Computed values

We ran PET-OMat-S (machine-learned potential) on K$_{2}$NiH$_{4}$ in I4/mmm and found that its lowest zone-centre optic mode frequency (negative when imaginary) is 98.88 cm^-1.

When Hg$_{2}$Zn$_{4}$SeTe$_{5}$ in P3m1 is calculated with Stillinger-Weber (force field), the lowest zone-centre optic mode frequency (negative when imaginary) is 22.59 cm^-1.

We ran HSE06 on Y$_{2}$NiAg in Amm2 (using the Y$_{2}$PtAg cell parameters) and found that its lowest zone-centre optic mode frequency (negative when imaginary) is 80.05 cm^-1.

When Sc$_{3}$InN$_{4}$ in Pm$\bar{3}$m (at 3 GPa) is calculated with PBEsol, the lowest zone-centre optic mode frequency (negative when imaginary) is 160.0 cm^-1, the isotropic average of the lattice thermal conductivity tensor at 300 K is 20.96 W/(m·K) and the mean phonon thermal conductivity κ$_{ph}$ at 300 K, excluding phonon-isotope scattering is 20.98 W/(m·K).

We ran PBEsol on InGa4AsSb4 in R3m and found that its lowest zone-centre optic mode frequency (negative when imaginary) is 28.27 cm^-1.

We ran SevenNet-0 (machine-learned potential) on Mg$_{2}$CaBN$_{3}$ in P6$_{3}$/mmc and found that its lowest zone-centre optic mode frequency (negative when imaginary) is 51.32 cm^-1.

When chalcopyrite AgTlSe$_{2}$ (-2.25% (100) biaxial strain) is calculated with BEEF-vdW, the lowest zone-centre optic mode frequency (negative when imaginary) is 18.97 cm^-1.

We ran PBEsol on Nb3Rh in Fm-3m and found that its lowest zone-centre optic mode frequency (negative when imaginary) is 170.4 cm^-1, its electron-phonon interaction constant lambda is 0.369 and its electron MFP at 300 K is 7.627 nm.

When Rb2LiAgBr2Cl2 in Pmm2 is calculated with PET-OMat-S (machine-learned potential), the lowest zone-centre optic mode frequency (negative when imaginary) is 29.59 cm^-1.

We ran r²SCAN on AgAl3P2Se2 in P-4m2 and found that its lowest zone-centre optic mode frequency (negative when imaginary) is 38.69 cm^-1.

When Zr$_{2}$Bi in I4/mmm is calculated with PET-MAD-S 1.6 (machine-learned potential), the lowest zone-centre optic mode frequency (negative when imaginary) is 55.06 cm^-1.

We ran PBEsol on AlB$_{2}$N$_{3}$ in P3m1 (at 10 GPa) and found that its lowest zone-centre optic mode frequency (negative when imaginary) is 232.2 cm^-1, its isotropic average of the lattice thermal conductivity tensor at 300 K is 168.5 W/(m·K), its basal-plane (⊥ c) lattice thermal conductivity at T = 300 K is 196.1 W/(m·K), its c-axis κ$_{lat}$ at 300 K is 113.3 W/(m·K) and its mean phonon thermal conductivity κ$_{ph}$ at 300 K, excluding phonon-isotope scattering is 184.2 W/(m·K).

When SrMgGa3 in I-4m2 is calculated with HSE06, the lowest zone-centre optic mode frequency (negative when imaginary) is 90.12 cm^-1.

We ran r²SCAN+D3(BJ) on Sr2CdSe3 in Immm and found that its lowest zone-centre optic mode frequency (negative when imaginary) is -51.43 cm^-1, its ε$_{∞}$ (isotropic average) is 5.995 and its orientationally averaged refractive index in the long-wavelength limit is 2.449.

When molybdenum diphosphide in C2/m (at 3 GPa) is calculated with HSE06, the lowest zone-centre optic mode frequency (negative when imaginary) is 195.6 cm^-1.

We ran HISS on Heusler ScCo$_{2}$Sn (at 15 GPa) (remark: doubtful) and found that its lowest zone-centre optic mode frequency (negative when imaginary) is 190.2 cm^-1.

When zinc silicon arsenide in R3m is calculated with PBEsol, the lowest zone-centre optic mode frequency (negative when imaginary) is 61.30 cm^-1.

We ran vdW-DF3-opt2 on AlMo$_{3}$ in Fm$\bar{3}$m and found that its lowest zone-centre optic mode frequency (negative when imaginary) is 169.3 cm^-1.

We ran r²SCAN on rutile stannic oxide in P4$_{2}$/mnm (-3.6% (100) biaxial strain) and found that its lowest zone-centre optic mode frequency (negative when imaginary) is 136.2 cm^-1.

When LiRuIn$_{2}$ in Fm$\bar{3}$m is calculated with WC, the lowest zone-centre optic mode frequency (negative when imaginary) is 145.4 cm^-1.

When Cd$_{3}$PBrI$_{2}$ in Pm (+1.5% axial strain along [010] at fixed cross-section) is calculated with PBEsol, the lowest zone-centre optic mode frequency (negative when imaginary) is 24.35 cm^-1, the ε$_{∞}$ (isotropic average) is 5.510 and the orientationally averaged refractive index in the long-wavelength limit is 2.347.

We ran LDA on stibnite antimony(III) sulfide (uniaxially strained by +2% along [001]) and found that its lowest zone-centre optic mode frequency (negative when imaginary) is 28.04 cm^-1.

When TiCr2 in Fd-3m (+1.12% shear strain between [001] and [110]) is calculated with PET-OMat-S (machine-learned potential), the lowest zone-centre optic mode frequency (negative when imaginary) is 229.5 cm^-1.

When Hg3Zn3SeTe5 in P3m1 is calculated with PET-MAD-S 1.6 (machine-learned potential), the lowest zone-centre optic mode frequency (negative when imaginary) is 18.16 cm^-1.